Er2Cr2Mn2Ge5 (C2/c); GGA-PBE; unit cell volume (Z = 4): 732.6 Å³; volume per atom: 16.65 Å³
ZrTi3Si2Ge2 (Pm); CHGNet 0.3.0 (machine-learned potential); volume of the conventional unit cell: 130.0 Å³; number of formula units Z: 1
Ga1 Hg2 (P6̄2m, #189); SevenNet-l3i5 (machine-learned potential); unit cell volume (Z = 3): 224.1 Å³
Li8 O1 S3 (I4/mmm, #139); r²SCAN; volume of the unit cell: 320.9 Å³; number of atoms in the cell: 24
Br8 Fe2 La1 (Cm, #8); r²SCAN+U+rVV10; unit cell volume: 729.7 Å³; number of formula units Z: 2; volume per atom: 33.17 Å³
Cr1 Mn1 O3 (R3, #146); PET-OMat-S (machine-learned potential); unit cell volume (hexagonal axes, 30 atoms): 315.5 Å³; volume per atom: 10.52 Å³
Ba2 Nb1 O6 Zr1 (P4/mmm, #123); MACE-MPA-0 (machine-learned potential); volume of the conventional unit cell (Z = 1): 148.8 Å³
Ac2 Cs3 Np1 S6 (C2/m, #12); r²SCAN+rVV10; cell volume (24 atoms): 797.3 Å³
Ca4InO5 (I4/m); r²SCAN; volume of the conventional unit cell: 280.6 Å³; number of formula units Z: 2
Au4 Cu3 Pt1 (Pmmm, #47); r²SCAN; unit cell volume: 120.7 Å³; number of atoms in the cell: 8
lanthanum diantimonide (LaSb₂) (P4/nmm, #129); GGA-PBEsol; unit cell volume (Z = 2): 175.4 Å³
Ag2 Cs2 F5 (Imma, #74); r²SCAN+rVV10; unit cell volume (36 atoms): 682.9 Å³
CsRb3Br3I (Amm2); r²SCAN; cell volume V: 733.0 Å³; number of formula units Z: 2
fluorite titanium(IV) oxide (Fm3̄m, #225); GGA-PBE; cell volume: 112.7 Å³; number of formula units Z: 4
dicobalt silicide (Co₂Si) (P6₃/mmc, #194); r²SCAN; volume of the conventional unit cell (Z = 2): 62.07 Å³
Mg6Mo2O9 (P-1); r²SCAN+U; unit cell volume: 515.6 Å³; number of atoms in the cell: 51; volume per atom: 10.11 Å³
ordered Ga₀.₅Al₀.₅N (P3m1, #156); GGA-PBE; cell volume (4 atoms): 44.80 Å³
Fr1 S1 Tl1 (Pnma, #62); r²SCAN+rVV10; unit cell volume: 436.1 Å³; number of atoms in the cell: 12
HfZrO4 (C2/m); MACE-MPA-0+D3(BJ) (machine-learned potential); unit-cell volume (24 atoms): 346.1 Å³
F6 Mn2 Na1 (P2₁/c, #14); r²SCAN; volume of the unit cell: 225.9 Å³; number of atoms in the cell: 18
YbPO4 (I41/amd); HSE06+D3; unit-cell volume: 273.8 Å³; number of formula units Z: 4; volume per atom: 11.41 Å³
Hg1 Li3 (Pm3̄m, #221); vdW-DF-cx; unit-cell volume: 70.72 Å³; number of atoms in the cell: 4
Co2 Ru1 W1 (I4̄m2, #119); HSE12s (remark: doubtful); unit cell volume: 107.9 Å³; number of formula units Z: 2; volume per atom: 13.49 Å³
orthorhombic lanthanum yttriate (Pnma, #62); r²SCAN; unit cell volume (Z = 4): 305.4 Å³